Calculated properties

1. orthorhombic MgPt3O6 (magnesium platinum oxide) (Cmmm, No. 65), missing magnesium atom (VMg): HSE (remark: further charges may be stable) (0/-) thermodynamic transition level above the valence band edge 0.06 eV, (0/-) thermodynamic transition level below the conduction band edge 1.28 eV, (-/2-) thermodynamic transition level above the valence band edge 0.23 eV, (-/2-) thermodynamic transition level below the conduction band edge 1.10 eV
2. La6InAgZn4 (I4/mmm), -2.4% uniaxial strain along [001]: PET-OMat-S (machine-learned potential) lowest optical phonon frequency at Γ (imaginary shown as negative) 28.39 cm-1
3. matlockite-type lead fluorobromide: PBE, Reuss's bound, as under hydrostatic pressure bulk modulus K 3 GPa
4. NaBO2 (R-3c): r²SCAN ε_∞ 2.37, lattice contribution to the static dielectric constant 4.40, refractive index 1.54, n_max − n_min 0.109, normal-incidence reflectivity from ε_∞ 0.045, optical polarizability 3.22 Å³ per formula unit; vs measured: refractive index = 1.461 (at 589 nm, least principal value)
5. orthorhombic K2Cu2SnTe4 (potassium copper tin telluride) (Fmm2, No. 42): r²SCAN+rVV10 V/N 28.9 Å^3/atom
6. orthorhombic Li2MnGeSe4 (Pmn21, No. 31): r²SCAN splitting between the top valence band and the next same-spin band 0.00 eV
7. rhombohedral ordered Zn0.75Cd0.25S0.25Se0.75 (R3m, No. 160): r²SCAN+SOC (remark: doubtful: it includes the strain energy of another functional's geometry) formation energy -0.58 eV atom⁻¹
8. cubic V3Sn(110)/tetragonal CuAlSe2(101): r²SCAN+rVV10 smallest cross-interface atomic separation 2.40 Å, interface dipole potential -0.71 eV
9. rhombohedral Rb3Re2O8 (rubidium rhenium oxide) (R-3m, No. 166): HSE calculated single-spin-channel band gap 5.88 eV
10. Cu3Zn4Ga (Pmma): r²SCAN lightness (L*) 87, CIE a* 0.00, color parameter b* -3, chroma (C*_ab) 3
11. rhombohedral ordered Cd0.75Mg0.25S0.5Te0.5 (R3m, No. 160): r²SCAN θ_D^el 194.1 K
12. monoclinic FeCuSb6 (iron copper antimonide) (C2/m, No. 12): r²SCAN Fe spin moment magnitude (with SOC) 0.63 μ_B, net spin moment with SOC 0.49 μB per formula unit
13. cubic InTe(100)/tetragonal AlInP2(001) [zincblende (100)], fit 2: r²SCAN+rVV10 (remark: this method failed a lab check: work of separation) work per unit area to separate the interface into two free surfaces 1.07 J/m2
14. tetragonal Ti2GeO6 (P42/mnm, No. 136), hafnium incorporated on the titanium sublattice (HfTi), 1-in-8 replacement: GGA-PBEsol substitutional energy -0.84 eV
15. monoclinic NaAsSeS (Pm, No. 6): HSE calculated direct gap E_g^dir 0.68 eV
16. rhombohedral BaMn2V2O8 (barium manganese vanadium oxide) (R-3, No. 148): r²SCAN+U shear modulus G 38.8 GPa, modulus of elasticity in tension 98.7 GPa, Poisson ratio 0.27, crystallographic density D_x 4.58 g/cc, K 65.0 GPa, universal elastic anisotropy index 0.76
17. trigonal Ac2O2S (P-3m1, No. 164): r²SCAN electron DOS mass m_de 0.46 mₑ, effective conduction band density of states (300 K) 7.9e+18 cm⁻³, energy separation to the next conduction band 1.56 eV, m_h* 2.6 mₑ, valence-band density-of-states effective mass 4.8 mₑ, effective density of states in the valence band at 300 K 2.6e+20 cm⁻³
18. AlB2 (P6/mmm), Ga substituting for B, 1 in 48: r²SCAN N(E) within ~0.4 eV of E_F 0.122 states/eV per atom
19. a-Bi0.13Al0.08Te0.79Ox: r²SCAN+rVV10 (remark: a learned potential made the glass) specific heat capacity in the harmonic approximation at 500 K 0.407 J/(g K), specific heat capacity in the harmonic approximation at 600 K 0.419 J/(g K)
20. orthorhombic Na2GeBr2Cl2 (Cmmm, No. 65), under uniaxial strain of +2% in the [010] direction: GGA-PBEsol lowest optical phonon frequency at Γ (imaginary shown as negative) 40.69 cm-1, mean high-frequency relative permittivity 3.642, n_avg (long-wavelength limit, mean over directions) 1.909
21. orthorhombic Mn5SiC (Cmcm, No. 63): r²SCAN C44 85.0 GPa, C55 116 GPa, C66 119 GPa
22. tetragonal Ba2SrMnS4O2 (I4/mmm, No. 139): vdW-DF (remark: doubtful: it includes the strain energy of another functional's geometry) E_mix (ref. Ba2SrMnO6 and Ba2SrMnS6, both Fm-3m) 1.552 meV atom⁻¹
23. RhS2O6F2 (P-1): HSE calculated E_g 3.38 eV
24. trigonal YGaI (yttrium gallium iodide) (P-3m1, No. 164): HSE06 with spin–orbit coupling relaxation-time-normalized electrical conductivity of the undoped crystal at 300 K 21 ×10¹⁸ per Ω m s, relaxation-time-normalized electrical conductivity of the undoped crystal at 600 K 24 ×10¹⁸ per Ω m s, relaxation-time-normalized electrical conductivity of the undoped crystal at 900 K 28 ×10¹⁸ per Ω m s